DFT results

HoMnTeO6 (space group C2/c, no. 15)
functional: r2SCAN+U
Mn-site m_spin magnitude (incl. SOC, excl. 4f moments): 3.36 Bohr magnetons